First-principles data

Formula; Space group; System; Theory; max. power factor/τ (T = 300 K) [×10¹⁰ W/(m K² s)]; max. power factor/τ (T = 600 K) [×10¹⁰ W/(m K² s)]; max. power factor/τ (T = 900 K) [×10¹⁰ W/(m K² s)]
LaGaO3; Imma; electrons; HSE06 + spin-orbit coupling; 2.7; 7.9; 23